Computed values

Crystal	Space group	Functional	Result
Pb2TeS	Cm, No. 8	PET-OMat-S (machine-learned potential)	volume of the conventional unit cell 782.1 Å³; number of formula units Z 6
Sc4SrPbO8	P-31m, No. 162	LAK	volume of the conventional unit cell (14 atoms) 237.8 Å³
InAuPdY	F-43m, No. 216	r2SCAN meta-GGA	volume of the conventional unit cell 321.7 Å³; number of formula units Z 4
Ag2Cs3I	P4/mmm, No. 123	r2SCAN meta-GGA	volume of the conventional unit cell 276.3 Å³; number of atoms in the cell 6